Calculations on Co2InSnO6 (R3) with r2SCAN+U yield a volume of the unit cell (hexagonal axes, 30 atoms) of 327.6 Å³.

Calculations on orthorhombic tin(IV) oxide (SnO<sub>2</sub>) (No. 60) with HSE06 yield a volume of the unit cell (24 atoms) of 285.6 Å³.

Calculations on rhombohedral ScWN<sub>3</sub> (No. 161) with r2SCANh yield a volume of the unit cell (hexagonal axes) of 345.0 Å³ and a number of atoms in the cell of 30.

Calculations on trigonal aluminium antimonate (AlSbO<sub>4</sub>) (No. 152) with r2SCAN+D4 yield a volume of the unit cell of 268.4 Å³ and a number of atoms in the cell of 18.

Calculations on rhombohedral calcium indium sulfide (CaIn<sub>2</sub>S<sub>4</sub>) (No. 166) with r2SCAN yield a volume of the unit cell (hexagonal axes) of 550.2 Å³ and a number of formula units Z of 3.

Calculations on UVC2 (Pnma) with r2SCAN+rVV10 yield a volume of the unit cell of 189.0 Å³, a number of atoms in the cell of 16 and a volume per atom of 11.81 Å³.

With HSE06, we obtain for SrPdCuZn (R3m) a volume of the unit cell (hexagonal axes) of 264.2 Å³, a number of formula units Z of 3 and a volume per atom of 22.01 Å³.

With SevenNet-0 (machine-learned potential), we obtain for trigonal CuPbF<sub>6</sub> (No. 143) (remark: doubtful: it relaxed to a cell whose proportions differ from the given one's by over 8%) a volume of the unit cell (24 atoms) of 385.6 Å³.